At the r2SCAN+D3(BJ) level, NiAs-type magnesium selenide shows a conventional cell volume (Z = 2) of 80.67 Å³. According to DFT-PBEsol, Li2In4Bi2Se3S (space group #5) has a conventional cell volume of 688.9 Å³, a number of formula units Z of 2 and a volume per atom of 28.70 Å³. At the DFT-r2SCAN level, MgHfAgB3 (space group #164) shows a conventional cell volume of 143.9 Å³ and a number of formula units Z of 2. At the DFT-r2SCAN level, Rb2TeCl4Br2 (space group #139) shows a conventional cell volume (Z = 2) of 581.0 Å³ and a volume per atom of 32.28 Å³. According to SevenNet-l3i5 (machine-learned potential), GdRuNiSi2 (space group #119) has a conventional cell volume (Z = 2) of 161.3 Å³. According to r2SCAN+rVV10, Hf4InC2Se (space group #187) has a conventional cell volume of 132.5 Å³ and a number of atoms in the cell of 8. According to r2SCAN+rVV10, TlInO2(OH)2 (space group #6) has a conventional cell volume (Z = 1) of 84.16 Å³. At the DFT-HSE06 level, SrCaLa2Pt (space group #123) shows a conventional cell volume (5 atoms) of 198.0 Å³.